Calculated properties

Formula	Space group	Case	Method	Remark	net spin moment [Bohr magnetons per atom]
NiCo$_{4}$	I4/mmm	-	PBEsol+SOC	-	1.44
In$_{2}$TeS	R3m	-	DFT (r2SCAN)	-	0.00
VP	P6$_{3}$/mmc	-	r²SCAN+rVV10	-	0.00
Fe$_{5}$Si$_{7}$	I4mm	-2% (001) biaxial strain	TASK	-	0.44
Sc$_{2}$Ni$_{2}$Cu	Immm	-	r²SCAN+rVV10	-	0.00
HfTi$_{12}$Sn$_{3}$	Pmmm	-	DFT (r2SCAN)	-	0.00
Tl2BaTcBr8	P2/m	-	r²SCAN+rVV10	-	0.00
MnCr2TaO8	Cmmm	-	r²SCAN+rVV10	not the ground state	0.67
Y2Cr3Si4	P21/c	-	DFT (r2SCAN)	-	0.00
TaFeB	Cmcm	pressurized to 8 GPa	DFT (r2SCAN)	-	0.70
LiBaPu$_{2}$Br$_{8}$	P2/m	-	r²SCAN+rVV10	-	0.92
V6MnIn	Pm-3	-	DFT (r2SCAN)	-	0.05
MgCrN$_{2}$	P6$_{3}$/mmc	-	DFT (r2SCAN)	-	0.00
fluorite-type ScH$_{2}$	Fm-3m	-	DFT (r2SCAN)	-	0.00
NiS$_{3}$O$_{9}$	Cc	-	r²SCAN+U	-	0.00
Ce$_{2}$CuAuO$_{2}$S$_{2}$	P2$_{1}$/m	-	DFT (PBEsol)	-	0.13
NpF$_{5}$	C2/c	-	r²SCAN+rVV10	-	0.33
FeRh$_{2}$Co (1 0 0)	I-4m2	5.5 Å slab	DFT (r2SCAN)	-	1.71
Y$_{2}$Fe$_{3}$Sn$_{5}$	C2/m	-	DFT (r2SCAN)	-	0.00
CuInW$_{2}$O$_{8}$	C2/c	-	DFT (r2SCAN)	-	0.00
Bi3Te4	P-3m1	-	rev-vdW-DF2	-	0.00
C10H12CuN8O	P-1	-	r²SCAN+rVV10	-	0.00
MnSbO$_{4}$	Cmmm	-	r²SCAN+U	-	0.00
V2Ni3Ru	Cmmm	-	DFT (r2SCAN)	-	0.00